We ran PBEsol+DMFT on Cu2YBiO6 (R3) and found that its coefficient of the T-linear term in the electronic heat capacity is 6.86 mJ/(mol K²). When a (100) slab of ScNi2Ge2 (I4/mmm) (d_slab = 3.9 Å) is calculated with PBEsol+DMFT, the coefficient of the T-linear term in the electronic heat capacity is 9.865 mJ/(mol K²). We ran DFT-r2SCAN on Ni5Ir3 (Cmmm) and found that its formation energy relative to the convex hull is 67 meV per atom, its E_coh per atom is 5.53 eV/atom, its D(EF) is 1.30 per eV per atom, its Sommerfeld constant without mass enhancement is 24.48 mJ/(mol K²), its mass density is 15.05 g/cc and its energy of formation including the spin-orbit interaction is 0.037 eV/atom. When SrAu6Ga4 (P-6m2) is calculated with DFT-r2SCAN, the formation energy relative to the convex hull is 22 meV per atom, the E_coh per atom is 3.45 eV/atom, the D(EF) is 0.30 per eV per atom, the Sommerfeld constant without mass enhancement is 7.7 mJ/(mol K²), the mass density is 12.38 g/cc and the energy of formation including the spin-orbit interaction is -0.389 eV/atom. We ran DFT-r2SCAN on Ta3W (P4/mmm) and found that its vib. entropy (50 K) is 16.4 J/(mol K), its vib. entropy (100 K) is 55.2 J/(mol K), its vib. entropy (200 K) is 114.0 J/(mol K), its vib. entropy (298 K) is 151.6 J/(mol K), its vib. entropy (600 K) is 220.0 J/(mol K) and its vib. entropy (1000 K) is 270.8 J/(mol K). When BaVO3 (Pm-3m) is calculated with DFT-r2SCAN, the formation energy relative to the convex hull is 78 meV per atom, the E_coh per atom is 6.00 eV/atom, the D(EF) is 0.30 per eV per atom, the Sommerfeld constant without mass enhancement is 3.50 mJ/(mol K²) and the mass density is 6.44 g/cc. When YPd2Sn2 (P4/nmm) is calculated with DFT-r2SCAN, the formation energy relative to the convex hull is 60 meV per atom, the E_coh per atom is 4.50 eV/atom, the D(EF) is 0.49 per eV per atom, the Sommerfeld constant without mass enhancement is 5.80 mJ/(mol K²), the mass density is 8.30 g/cc and the energy of formation including the spin-orbit interaction is -0.731 eV/atom. When a (110) slab of Ta2MnFe (Fm-3m) (d_slab = 6.4 Å) is calculated with PBEsol+DMFT, the coefficient of the T-linear term in the electronic heat capacity is 24.848 mJ/(mol K²). When Hf2Ru3Ir3 (Pmmm) is calculated with DFT-r2SCAN, the formation energy relative to the convex hull is 103 meV per atom, the E_coh per atom is 7.16 eV/atom, the D(EF) is 1.07 per eV per atom, the Sommerfeld constant without mass enhancement is 20.08 mJ/(mol K²), the mass density is 16.87 g/cc and the energy of formation including the spin-orbit interaction is -0.543 eV/atom. When Y3Al5S12 (Ia-3d) is calculated with DFT-r2SCAN, the heat capacity at constant volume (50 K) is 76 J/(mol K), the heat capacity at constant volume (100 K) is 220 J/(mol K), the heat capacity at constant volume (200 K) is 378 J/(mol K), the heat capacity at constant volume (298 K) is 436 J/(mol K), the heat capacity at constant volume (600 K) is 482 J/(mol K) and the heat capacity at constant volume (1000 K) is 492 J/(mol K). We ran r²SCAN+U on Ca3Ni2O6 (I4/mmm) and found that its formation energy relative to the convex hull is 98 meV per atom, its D(EF) is 0.18 per eV per atom, its Sommerfeld constant without mass enhancement is 4.7 mJ/(mol K²) and its mass density is 4.29 g/cc. We ran DFT-r2SCAN on MgGa2GeN4 (I-42m) and found that its heat capacity at constant volume (50 K) is 12.0 J/(mol K), its heat capacity at constant volume (100 K) is 45.6 J/(mol K), its heat capacity at constant volume (200 K) is 100.8 J/(mol K), its heat capacity at constant volume (298 K) is 137.6 J/(mol K), its heat capacity at constant volume (600 K) is 179.2 J/(mol K) and its heat capacity at constant volume (1000 K) is 192.0 J/(mol K).